[r2SCAN+U] rhombohedral In2MgGeO6 in R3, #146: net moment m per formula unit = 0.00 μ_B
[r2SCAN] hexagonal Ni6GeO8 in P6_3mc, #186: net moment m per formula unit = 0.00 μ_B
[HSE06] SrHo2O4 in Pnma (remark: 4f moments left out): net moment m per formula unit = 0.00 μ_B
[PBE+U] orthorhombic TiFeInO4 in Imma, #74: net moment m per formula unit = 0.00 μ_B
[PBEsol+SOC] W2VO6 in P42/mnm (remark: other calculations of this phase find no net moment): net moment m per formula unit = 1.99 μ_B
[r2SCAN] tetragonal BiLi in P4/mmm, #123: net moment m per formula unit = 0.00 μ_B
[LDA] monoclinic CuNi2Co in C2/m, #12 (remark: another spin order may be lower): net moment m per formula unit = 2.68 μ_B
[optB88-vdW+U] Gd2Co2Si5Ge in Amm2 (remark: another spin order may be lower): net moment m per formula unit = 14.02 μ_B
[r2SCAN] UPuN2 in R-3m: net moment m per formula unit = 3.63 μ_B
[rev-vdW-DF2] tetragonal Pt2Cu5Fe in I4/mmm, #139 (remark: not the ground state): net moment m per formula unit = 3.64 μ_B
[r2SCAN] tetragonal scandium tantalate in I-4m2, #119: net moment m per formula unit = 0.00 μ_B
[r2SCAN] K14(Se3)(PO4)4 in P1: net moment m per formula unit = 0.00 μ_B
[r2SCAN+U] monoclinic VCu3O5 in P2/c, #13 (remark: the magnetic order is undecided): net moment m per formula unit = 0.00 μ_B
[r2SCAN] tetragonal RhBa3O5 in P4/mbm, #127: net moment m per formula unit = 3.00 μ_B
[mBEEF] orthorhombic RuCs2F2I2Br2 in Fmmm, #69 (remark: another spin order may be lower): net moment m per formula unit = 2.00 μ_B
[r2SCAN] rhombohedral Sc2CsSbO6 in R-3, #148: net moment m per formula unit = 0.00 μ_B
[HSE06] trigonal Cu5NiRh4 in P3m1, #156 (remark: another spin order may be lower): net moment m per formula unit = 2.07 μ_B
[r2SCAN-L] W2FePt9 in P4/mmm (remark: another spin order may be lower): net moment m per formula unit = 4.30 μ_B
[r2SCAN] perovskite rubidium cobalt fluoride (remark: in its own antiferromagnetic order): net moment m per formula unit = 0.00 μ_B
[r2SCANh] CdGa4As4S in Cm: net moment m per formula unit = 0.00 μ_B
[r2SCAN] NaAl(SeO4)2 in C2/m: net moment m per formula unit = 0.00 μ_B
[r2SCAN] hexagonal ZnCuNi6 in P-6m2, #187: net moment m per formula unit = 3.25 μ_B
[N12] orthorhombic Au5Co in Cmmm, #65 (remark: not the ground state): net moment m per formula unit = 1.52 μ_B
[HISS] cubic Pd7V in Fm-3m, #225 (remark: another spin order may be lower): net moment m per formula unit = 1.33 μ_B
[rev-vdW-DF2] AlS in P63/mmc: net moment m per formula unit = 0.00 μ_B
[r2SCAN] cubic SnTiMn2 in Fm-3m, #225: net moment m per formula unit = 5.14 μ_B
[r2SCAN+rVV10] monoclinic Ga2NiCuS4 in Pc, #7: net moment m per formula unit = 0.00 μ_B
[r2SCAN] tetragonal BiMnK in P4/nmm, #129: net moment m per formula unit = 0.00 μ_B
[r2SCAN+rVV10] orthorhombic ZrInBa2Se5 in Cmc2_1, #36: net moment m per formula unit = 0.00 μ_B
[LDA] orthorhombic iron tetrachloride in Cmmm, #65: net moment m per formula unit = 0.00 μ_B
[revTPSS] tetragonal YSi3 in I4/mmm, #139: net moment m per formula unit = 0.00 μ_B
[r2SCAN+U] orthorhombic manganese(III) oxide in Iba2, #45: net moment m per formula unit = 0.00 μ_B